We ran DFT (r2SCAN) on FeCuAl<sub>2</sub> (P4/mmm) and found that its total spin moment is 0.00 μB per formula unit. We ran DFT (r2SCAN) on Ti<sub>2</sub>NiP<sub>2</sub> (P2<sub>1</sub>/m) and found that its magnetic moment is 0.00 μB/formula unit. We ran DFT (r2SCAN) on GdCoC<sub>2</sub> (Amm2) and found that its total magnetic moment is 6.98 μB per formula unit. When Cu2RuBr6 (R-3) is calculated with rev-vdW-DF2 (remark: another spin order may be lower), the magnetic moment is 2.00 μB per formula unit. We ran r²SCAN+rVV10 on Ni<sub>6</sub>SiGa (P4/mmm) and found that its total magnetic moment is 1.26 μB per formula unit. We ran DFT-PBE on YScTi<sub>2</sub>O<sub>6</sub> (P2<sub>1</sub>/c) (remark: another spin order may be lower) and found that its net magnetic moment is 2.00 μB per formula unit. When HfPd<sub>2</sub> (P6<sub>2</sub>22) is calculated with DFT (r2SCAN), the total spin moment is 0.00 μB per formula unit. We ran r²SCAN+rVV10 on Dy<sub>2</sub>Ge<sub>6</sub>Se<sub>9</sub> (R-3m) (remark: 4f moments left out) and found that its total magnetic moment is 0.00 μB per formula unit. When β-W-type Nb<sub>3</sub>In is calculated with DFT (r2SCAN), the total spin moment is 0.00 μB/formula unit. We ran r²SCAN+rVV10 on VS<sub>4</sub>At (P-1) and found that its magnetic moment per formula unit is 0.00 μB. We ran r²SCAN+rVV10 on MnOCl<sub>2</sub>·2H<sub>2</sub>O (C2/m) and found that its total magnetic moment per formula unit is 0.00 μB. When Ag<sub>2</sub>Co<sub>2</sub>In(PO<sub>4</sub>)<sub>3</sub> (C2/c) is calculated with r²SCAN+U, the total magnetic moment is 0.00 μB per formula unit. When Co<sub>4</sub>GeSi<sub>3</sub> (Amm2) is calculated with DFT-PBEsol (remark: another spin order may be lower), the magnetic moment is 1.64 μB/formula unit. When LaCo<sub>4</sub>Ru (P-6m2) is calculated with DFT (r2SCAN), the total magnetic moment is 8.3 μB/formula unit. When MgNi<sub>2</sub>V<sub>2</sub>O<sub>8</sub> (P2<sub>1</sub>/c) is calculated with PBE+U (remark: another spin order may be lower), the net moment per formula unit is 4.00 μB. When Ca<sub>2</sub>BrF<sub>2</sub> (P4/nmm) is calculated with HSE06+D3, the magnetic moment is 0.00 μB/formula unit.